formula	symmetry	method	EFG tensor eigenvalue V_zz for Ca [×10²¹ V/m²]	η_Q(Ca)	Ca NQCC (absolute value) [MHz]	frequency of the uppermost Ca NQR line [MHz]	EFG tensor eigenvalue V_zz for Zn [×10²¹ V/m²]	η_Q(Zn)
Sr2CaZn	#139	DFT (r2SCAN)	0.20	0.00	0.193	0.041	0.46	0.00